Simulation summary

| Compound | Symmetry | Method | Phonon free energy at 50 K [meV/atom] | Phonon free energy at 100 K [meV/atom] | Phonon free energy at 200 K [meV/atom] | Phonon free energy at 298 K [meV/atom] | Phonon free energy at 600 K [meV/atom] | Phonon free energy at 1000 K [meV/atom] |
|---|---|---|---|---|---|---|---|---|
| scandium sulfide Sc2S3 | Fddd | r2SCAN | 43 | 41 | 28 | 6 | -102 | -304 |
| sodium cobalt fluoride NaCoF3 | Cmcm | r2SCAN+U | 46 | 44 | 32 | 11 | -95 | -293 |
| BaNiO2 | Cmcm | r2SCAN+U | 55 | 52 | 39 | 18 | -86 | -281 |
| lanthanum indium sulfide LaInS3 | P2_1/m | r2SCAN+rVV10 | 32 | 28 | 8 | -23 | -159 | -399 |
| hcp Y | - | r2SCAN | 20 | 14 | -13 | -51 | -213 | -487 |
| Pd3P2Se6S2 | P-3m1 | r2SCAN+rVV10 | 36 | 32 | 12 | -18 | -152 | -388 |
| bismuth scandium oxide BiScO3 | Pnma | r2SCAN | 53 | 51 | 39 | 18 | -84 | -276 |
| CH4N3Rb | Pnma | r2SCAN+rVV10 | 199 | 197 | 189 | 176 | 115 | -5 |